Simulation summary

| Compound | Space group | Case | Method | Remark | Formation energy [eV/atom] |
|---|---|---|---|---|---|
| Ga3AlSb3As | Pm, no. 6 | - | r²SCAN | - | -0.28 |
| RbV3O8 | P2_1/m, no. 11 | - | r²SCAN | - | -2.53 |
| Ca3Ag4Si3 | Amm2, no. 38 | - | r²SCAN | - | -0.31 |
| SrCu3O4 | P4/mmm | - | r²SCAN | - | -1.33 |
| Sc3SeS2 | Immm, no. 71 | - | r²SCAN | - | -2.00 |
| CdZn4Se4Te | Imm2, no. 44 | - | GGA-PBEsol | - | -0.58 |
| Sr7Sn23Sb2O32 | P1, no. 1 | spin-unpolarized | HSE | - | -1.56 |
| BaRhSi | P2_13, no. 198 | - | r²SCAN | - | -0.75 |
| Rh3Cu5 | I-4m2, no. 119 | - | PET-OMat-S (machine-learned potential) | - | 0.06 |
| Pt7Al3O6 | P-3m1, no. 164 | - | r²SCAN | - | -1.61 |
| RbNb2PSe10 | Pc, no. 7 | - | r2SCAN+rVV10 | - | -0.69 |
| ScNbO4 | Pnc2, no. 30 | - | vdW-DF-C09 | doubtful: it includes the strain energy of another functional's geometry | -3.38 |
| Y2AuCd | Fm-3m, no. 225 | - | HSE | doubtful: it includes the strain energy of another functional's geometry | -0.62 |
| Mg2MnNi3 | P63/mmc | - | r²SCAN | - | -0.20 |
| BiSb3P4Se4 | P1 | - | rVV10 | - | 0.01 |
| BaSrAg8Zn2 | P-6m2, no. 187 | - | rev-vdW-DF2 | doubtful: it includes the strain energy of another functional's geometry | -0.19 |
| Ag2InGaO4 | R-3m | - | r²SCAN | - | -1.28 |
| Sc3GaN2 | P63/mmc | - | LDA | - | -1.75 |
| EuPS3 | P21/c | - | r²SCAN | - | -1.29 |
| MnCr5N3 | Cm | - | r²SCAN | - | -0.44 |
| Pd5Au2Sn | I4/mmm | - | r²SCAN | - | -0.32 |
| LaZnAl2Ge | I4mm, no. 107 | - | optB86b-vdW | doubtful: it includes the strain energy of another functional's geometry | -0.48 |
| K2SrGeCl6 | R3, no. 146 | - | BLYP | doubtful: it includes the strain energy of another functional's geometry | -1.85 |
| Mo3Hf2Ta3C8 | P2/m | - | r²SCAN | - | -0.56 |